First-principles data

| crystal | symmetry | theory | result |
|---|---|---|---|
| FeCrHf | No. 74 | r2SCAN | site moments (Hf) -0.26 μB; site moments (Fe) 2.26 μB |
| NpYLaO6 | No. 163 | r2SCAN | site moments (Np) 1.02 μB; site moments (O) -0.04 μB |
| VFeCoSn | F-43m | r2SCAN | site moments (V) -0.68 μB; site moments (Fe) 1.89 μB; site moments (Co) 1.20 μB |
| Os2NiTlO8 | No. 147 | r2SCAN+U | site moments (Ni) -1.58 μB; site moments (Os) 0.46 μB |
| CuFe4Ti5 | No. 123 | r2SCAN | site moments (Cu) -0.06 μB |
| NiCo2Ti3 | No. 164 | r2SCAN | site moments (Ni) -0.58 μB |
| K2Cu(SO4)Cl2 | Pnma | r2SCAN+U | site moments (Cu) 0.64 μB |
| NbMnSi | Pnma | r2SCAN | site moments (Nb) -0.20 μB; site moments (Mn) 2.39 μB; site moments (Si) -0.05 μB |
| C18H20CuN2O4 | P-1 | r2SCAN+rVV10 | site moments (N) 0.05 μB; site moments (Cu) 0.64 μB |
| K3CrO8 | No. 121 | r2SCAN | site moments (Cr) 1.05 μB |
| NbSnCl6 | No. 12 | r2SCAN+rVV10 | site moments (Nb) 0.64 μB |
| Ti2Ni3Rh3 | Pmmm | r2SCAN | site moments (Ti) -0.18 μB |